Simulation summary

* Al₃₅GaAs₁₈P₁₈ [Pm, #6]: r2SCANh unit cell volume (72 atoms) 1553 Å³, volume per atom 21.57 Å³
* Al-Ni-Rh compound Al₃NiRh [P3m1, #156]: HSE06 volume of the unit cell 72.18 Å³, number of atoms in the cell 5
* Hf₂TiN₃ (hafnium titanium nitride) [Immm, #71]: GGA-PBE cell volume V 133.0 Å³, number of formula units Z 2, volume per atom 11.08 Å³
* ordered AlP₀.₅As₀.₅ [R3m, #160]: GGA-PBEsol unit cell volume (hexagonal axes, 12 atoms) 259.9 Å³
* LaAuZnGa2 [I-4m2]: GGA-PBEsol volume of the conventional unit cell 196.2 Å³, number of atoms in the cell 10
* Mg₂Be₂STe₃ [Pmm2, #25]: MS-PBEl unit cell volume 205.0 Å³, number of formula units Z 1
* Ag₂PSe₃ (silver hexaselenohypodiphosphate) [P2₁2₁2₁, #19]: r²SCAN unit-cell volume 1111 Å³, number of formula units Z 8, volume per atom 23.14 Å³
* Fe₂SeS [Pmc2₁, #26]: LDA unit cell volume 99.65 Å³, number of formula units Z 2, volume per atom 12.46 Å³